DFT results

With r²SCAN, we obtain for hexagonal Cu1 Er3 S7 Si1 in P6_3, no. 173 (remark: 4f levels left out) a calculated E_gap of 2.18 eV.

Calculations on the (20-1) monoclinic B36 C1 Si9 Y2 surface in Cm, no. 8 (outermost layer half a plane of Y, subsurface Si3B3C and, on the other side, outermost layer half a plane of Y, subsurface Si) with r²SCAN yield an average surface energy of 2.32 J/m² and an average tensile surface stress (τ11 + τ22)/2 of 0.2 N/m.

With r²SCAN+rVV10 with HSE06 band edges, we obtain for a selenium vacancy (V_Se) in tetragonal Ag1 In1 Mg2 Se4 in I-42m, no. 121 (in the growth regime where the defect forms most readily) (remark: further charges may be stable) a midgap formation energy of 2.38 eV.

With HSE, we obtain for orthorhombic Ba1 H2 I1 in Fmmm, no. 69 a calculated E_gap of 3.90 eV.

Calculations on conduction electrons in monoclinic O4 Y2 in C2/m, no. 12 with HSE06 + spin-orbit coupling yield a thermoelectric power at 600 K and a carrier density of 1e+18 cm⁻³ of -728 uV/K, a thermoelectric power at 600 K and a carrier density of 1e+19 cm⁻³ of -530 uV/K, a thermoelectric power at 600 K and a carrier density of 1e+20 cm⁻³ of -334 uV/K and a thermoelectric power at 600 K and a carrier density of 1e+21 cm⁻³ of -150 uV/K.

With HISS+SOC, we obtain for tetragonal Al1 B1 Ga1 In1 P4 in I-4, no. 82 a calculated E_gap of 2.05 eV.

Calculations on hole transport in trigonal Bi2 Li3 Pr1 in P-3m1, no. 164 with r²SCAN + spin-orbit coupling (remark: The undoped crystal's own electrons and holes change the coefficient by 10 μV/K or more up to 10²⁰ per cm³ at 300 K, up to 10²⁰ at 600 K and up to 10²⁰ at 900 K, and the second set's often at heavier doping and lower temperature too. Those values, of which some even have their sign reversed, hang on the overlap, and on giving electrons and holes the same relaxation time. r2SCAN can close a real gap. In the DFT code and without spin-orbit coupling, HSE06 gives these bands no gap) yield a thermoelectric power at 900 K and a carrier density of 1e+18 cm⁻³ of -23 uV/K, a thermoelectric power at 900 K and a carrier density of 1e+19 cm⁻³ of -22 uV/K, a thermoelectric power at 900 K and a carrier density of 1e+20 cm⁻³ of -10 uV/K and a thermoelectric power at 900 K and a carrier density of 1e+21 cm⁻³ of 50 uV/K.

Calculations on rhombohedral Li2 Mn1 O8 Sn3 in R-3m, no. 166 with r²SCAN+U yield an O 2p PDOS per atom integrated over occupied states of 5.1 and a band center ε_2p − E_VBM of occupied O states of -3.79 eV.

Calculations on tetragonal gadolinium vanadate (GdVO4) in P4/nbm, no. 125 with MACE-MPA-0+D3(BJ) (machine-learned potential) yield a lowest optical-branch frequency at the BZ center (negative for an imaginary mode) of 94.70 cm-1.

With r²SCAN + spin-orbit coupling, we obtain for hole transport in trigonal Ca2 Mg1 O3 in P-3m1, no. 164 a thermoelectric power at 300 K and a carrier density of 1e+18 cm⁻³ of 555 uV/K, a thermoelectric power at 300 K and a carrier density of 1e+19 cm⁻³ of 360 uV/K, a thermoelectric power at 300 K and a carrier density of 1e+20 cm⁻³ of 191 uV/K and a thermoelectric power at 300 K and a carrier density of 1e+21 cm⁻³ of 98 uV/K.

Calculations on cubic In2 Pd1 Pt1 in Fm-3m, no. 225 with GGA-PBEsol yield a lowest optical-branch frequency at the BZ center (negative for an imaginary mode) of 83.31 cm-1.

Calculations on monoclinic Mg4 Mn1 S5 in C2/m, no. 12 with r²SCAN yield a dE_g/dP of -36.7 meV/GPa, a calculated slope of Eg versus the natural logarithm of volume of 2.96 eV, a calculated direct band gap deformation potential ∂Eg,dir/∂ln V of 2.79 eV, a d ln μ/d ln V of the magnetic moment μ of 0.06 and a modulus of hydrostatic compression of 80.7 GPa.

Calculations on monoclinic Fe2 Mn6 Pd1 in C2/m, no. 12 ((001) in-plane biaxial strain of +1.6%) with GGA-PBEsol (remark: not the ground state; doubtful) yield a magnetization M of 0.18 Bohr magnetons per atom.

With MS-PBEl, we obtain for TaCuNiPd in Pmm2 (2 + 2 superlattice) (remark: doubtful: it includes the strain energy of another functional's geometry) a formation energy of -0.23 eV per atom.

With r²SCAN, we obtain for monoclinic ordered AgGaS1.5Te0.5 in C2, no. 5 ((010) in-plane biaxial strain of -0.75%) (remark: without LO-TO splitting) a maximum zone-center phonon frequency (no LO-TO splitting) of 347 cm-1.

Calculations on CsPH in C2/m with PET-MAD-S 1.6 (machine-learned potential) yield a G_VRH of 6.73 GPa, a modulus of elasticity (Hill average) of 16.88 GPa, a VRH Poisson's ratio of 0.253, a longitudinal acoustic velocity (polycrystalline average) of 2.490 km/s, a polycrystalline transverse sound velocity of 1.432 km/s and a Debye temperature (elastic) of 156.3 K.

Calculations on monoclinic Ge1 Sc2 Te4 in C2/m, no. 12 (temperature: 300, carriers: electrons, doping: 19) with AMSET, without screening, in r²SCAN with spin-orbit coupling yield an AMSET-calculated electron mobility μe at 300 K of 75 cm²/Vs, an AMSET thermopower at n = 10¹⁹ cm⁻³ and T = 300 K of -278 uV/K and an AMSET power factor at 300 K and optimal electron doping of 16.0 μW/(cm K²).

With r²SCANh, we obtain for Cu16InGa15Te16S16 in P1 a bandgap calculated with spin–orbit coupling (SOC) of 1.52 eV, a ρ of 5.40 g/cm³ and an energy relative to competing phases of 42 meV per atom.

Calculations on orthorhombic Ag1 Pt3 Sr4 in Pmm2, no. 25 with r²SCAN yield a formation energy of -0.75 eV per atom.

With r²SCAN, we obtain for orthorhombic Nb1 Rh1 Zn2 in Pmmn, no. 59 a 450 nm reflectance of 49 %, a 550 nm reflectance of 56 %, a 633 nm reflectance of 60 % and a 650 nm reflectance of 61 %.

With r²SCAN, we obtain for orthorhombic B1 C1 Zr2 in Amm2, no. 38 a near-Fermi-level density of states (DOS, window half-width ≈ 0.2 eV) of 0.381 states/eV per atom and a mean magnitude of the group velocity on the Fermi surface of 4.584 10⁵ m/s.

With r²SCAN+rVV10, we obtain for hexagonal ordered SrAgSb0.5P0.5 in P-6m2, no. 187 (at 300 kelvin) a 50% thermal conductivity accumulation frequency of 38 cm-1 and a 90% thermal conductivity accumulation frequency of 119 cm-1.

With r²SCAN, we obtain for tetragonal Au1 Cu2 Y2 in P4/mbm, no. 127 a 400–700 nm absorption cross section per volume of a sphere in water in the small-particle limit of 28 μm²/μm³ and a 700–1350 nm absorption cross section per volume of a sphere in water in the small-particle limit of 6.0 μm²/μm³.

Calculations on hexagonal Co3 Fe1 Y2 in P6_3/mmc, no. 194 with r²SCAN yield an avg. Bader charge (Y) of 1.45 e, an avg. Bader charge (Fe) of -0.44 e and an avg. Bader charge (Co) of -0.82 e.